With HSE06 with r2SCAN's spin-orbit shift, we obtain for MoSTe/MoTe2 bilayer a theoretical bandgap of MoTe2 of 1.367 eV and a theoretical bandgap of MoSTe of 1.490 eV. Calculations on CuOSc3 [#127] with r2SCAN-L yield an electronic DOS in a window of about ±0.2 eV centered on the Fermi energy of 0.744 states/eV per atom. With r²SCAN, we obtain for Ag2AlO4Sc [#187] (superlattice with 2/2 periodicity) (remark: doubtful) a harmonic average of the effective mass of holes over crystal directions of 1.564 m_e. Calculations on CuSSeY [#156] with r²SCAN yield a single-crystal elastic constant C11 of 132 GPa, a single-crystal elastic constant C12 of 50.0 GPa, a single-crystal elastic constant C13 of 45.5 GPa, a single-crystal elastic constant C33 of 123 GPa, a single-crystal elastic constant C44 of 24.4 GPa and a single-crystal elastic constant C14 of 8.4 GPa.